* KCaBiI6 (space group C2): r²SCAN volume 49.0 Å³/atom
* rock-salt TiC (space group Fm-3m), at 9 GPa: AM05 (remark: without LO-TO splitting) highest zone-center phonon 578 cm-1